Computed values

crystal	space group	method	remark	ΔEf [eV atom⁻¹]	experiment
UPu2S4	Pbam, #55	r²SCAN	-	-2.03	-
AuGa5	P-62m	GGA-PBEsol	-	-0.01	-
Ti3Ru	Fm-3m, #225	r²SCAN	-	-0.37	-
Na4Y3ScS8	R-3m	r²SCAN	-	-2.10	-
BaZrN2	P4/nmm, #129	HSE06	-	-1.38	-
YIrBi	P-62m, #189	r²SCAN	-	-0.70	-
marsturite (NaCaMn3Si5O14(OH))	-	r2SCAN+U	-	-2.78	-
Y2AgSn	Fm-3m, #225	HSE06	-	-0.60	-
Fe2CoPd3Ni2	R3m, #160	MACE-MPA-0 (machine-learned potential)	-	0.06	-
HfZr5C	Cm, #8	PET-MAD-S 1.6 (machine-learned potential)	-	-0.27	-
RaNb8O14	Pbam	r²SCAN	-	-2.76	-
Y4Ir3Au	P4/mmm, #123	LDA	doubtful: it includes the strain energy of another functional's geometry	-0.80	-
K2CdF4	Pbam, #55	r²SCAN	-	-2.77	-
Tl2Si2O5	Pbcn	HSEsol	-	-2.21	-
Cs2Ba3(P2O7)2	P212121, #19	rVV10	-	-2.73	-
antifluorite Li2Te	Fm-3m	r2SCAN+rVV10	-	-1.18	formation enthalpy = -85 kcal/mol (298 K)